formula & symmetry & theory & result \\
\hline
Heusler Co$_2$TiSn & - & DFT-r2SCAN & high-frequency edge of the phonon DOS 284 cm⁻¹; average phonon frequency 195 cm⁻¹; equivalent Debye temperature for the first phonon frequency moment 374 K; largest phonon band gap 0 cm⁻¹; zero-point energy (ZPE) 36.3 meV atom⁻¹; gravimetric heat capacity at constant volume (298 K) 0.324 J g⁻¹ K⁻¹ \\
Cs2MnF4 & I4/mmm & r²SCAN+U & high-frequency edge of the phonon DOS 427 cm⁻¹; frequency of the highest longitudinal optical (LO) mode at the Γ point 406 cm⁻¹; average phonon frequency 170 cm⁻¹; equivalent Debye temperature for the first phonon frequency moment 326 K; largest phonon band gap 14 cm⁻¹; zero-point energy (ZPE) 31.6 meV atom⁻¹ \\